r2SCAN meta-GGA predicts that F1 I1 N2 Sr4 in R-3m, No. 166 has a mean atoms-in-molecules (AIM) basin volume for Sr of 19.2 Å³, a mean atoms-in-molecules (AIM) basin volume for N of 22.8 Å³, a mean atoms-in-molecules (AIM) basin volume for I of 42.4 Å³ and a mean atoms-in-molecules (AIM) basin volume for F of 17.4 Å³.

r2SCAN meta-GGA gives Ca2 Sr1 Zn1 in P4mm, No. 99 a mean atoms-in-molecules (AIM) basin volume for Sr of 26.7 Å³, a mean atoms-in-molecules (AIM) basin volume for Ca of 35.5 Å³ and a mean atoms-in-molecules (AIM) basin volume for Zn of 46.5 Å³.